| compound | symmetry | case | functional | result |
|---|---|---|---|---|
| Ti8ON7 | Fm-3m | - | r2SCAN meta-GGA | cell volume per atom 9.5 A^3/atom |
| Sc3Ga2Al4 | C2/m | - | r2SCAN meta-GGA | real part of the dielectric function at 633 nm -0.63; ε″(633 nm) 21 |
| Rb2TeCl2Br4 | I4/m | Sb substituting for Te, 1 in 4 | r2SCAN meta-GGA | net magnetic moment of the simulation cell (spin only) 1 μB; maximum local spin moment 0.183 μB |
| LaOF | P4/nmm | - | r2SCAN+rVV10 | highest AO figure of merit for longitudinal acoustic waves 0.84 10⁻¹⁵ s³/kg; maximum Brillouin figure of merit n⁷p²/(ρv) 52.0 10⁻⁹ m² s/kg; mean refractive index change per unit pressure 1.82 10⁻³ per GPa; stress-optical constant C_max 5.56 per TPa |